First-principles data

| Formula | Space group | System | Theory | Remark | Result |
|---|---|---|---|---|---|
| MnRu3Al4 | I4/mmm, #139 | - | r2SCAN | - | ω_p 4.69 eV; root mean square (RMS) electron velocity on the Fermi surface 6.52 ×10⁵ m/s; ρλ 15.0 ×10⁻¹⁶ Ω m²; smallest principal plasma frequency 4.59 eV; Drude plasma energy (maximum over directions) 4.89 eV; ρλ along the most favorable axis 13.9 ×10⁻¹⁶ Ω m² |
| amorphous ZrO2 | - | carbon interstitial, site average | HSE06 | this method failed its lab check; a learned potential made the glass | (4-/2-) charge transition level above the VBM 4.05 eV; (4-/2-) charge transition level below the CBM 1.16 eV; (-/2+) charge transition level above the VBM 3.72 eV; (-/2+) charge transition level below the CBM 1.49 eV; (2-/2+) charge transition level above the VBM 3.68 eV; (2-/2+) charge transition level below the CBM 1.53 eV |
| TaP | I41md | -1.2% uniaxial strain along [001] | r2SCAN | - | lowest q = 0 optical phonon frequency ν_opt (minus sign if imaginary) 143.4 cm⁻¹ |
| NaAg2HfF8 | P2/m | - | r2SCAN+rVV10 shifted to the HSE06 gap | - | b-axis refractive index at 589 nm 0.75; refractive index n at 15° from [100] (λ = 589 nm) 1.52; principal refractive index at 589 nm (axis inclined 20° to c) 1.58 |